Mg-Au-Zn compound MgAuZn2 (space group Cmcm, #63) by DFT-r2SCAN → absorption cross section per particle volume (C_abs/V) for a small sphere immersed in water, 400 to 700 nm 13 μm²/μm³, absorption cross section per particle volume (C_abs/V) for a small sphere immersed in water, 700 to 1350 nm 2.3 μm²/μm³